Computed values

rocksalt magnesium selenide (MgSe) [Fm-3m, no. 225] by DFT (PBEsol) => direction-averaged CLTE at room temperature 16.78 10⁻⁶/K, thermodynamic Grüneisen parameter γth at room temperature 1.708, Cp(300 K) 48.24 J/(mol K), entropy at 298.15 K 66.24 J/(mol K) [experiment: heat capacity = 47.98 J/(mol K) (rock salt, 298 K), standard entropy = 62.76 J/(mol K) (rock salt, 298 K)]
SnGeRu2Se2 [Pm, no. 6], element: Sn by a learned potential, harmonic, at constant volume, on a structure that the potential relaxed and DFT didn't => lattice specific heat Cv at 298 K (harmonic phonons, ML potential) 138.6 J/(mol K)
chernovite-(Y) (yttrium arsenate) (YAsO4) by DFT (PBEsol) => lowest ω_opt(Γ) (< 0 if imaginary) 79.64 1/cm, direction-averaged CLTE at room temperature 3.896 10⁻⁶/K, thermodynamic Grüneisen parameter γth at room temperature 0.660, Cp(300 K) 111.66 J/(mol K), entropy at 298.15 K 115.20 J/(mol K) [experiment: heat capacity = 120.75 J/(mol K) (single crystal, 298.15 K)]
antifluorite lithium selenide (Li2Se) by PET-OMAD-S (machine-learned potential) => direction-averaged CLTE at room temperature 25.70 10⁻⁶/K, thermodynamic Grüneisen parameter γth at room temperature 1.269, Cp(300 K) 67.41 J/(mol K), entropy at 298.15 K 76.86 J/(mol K) [experiment: heat capacity = 71.47 J/(mol K) (298.15 K), standard entropy = 71.2 J/(mol K) (298 K)]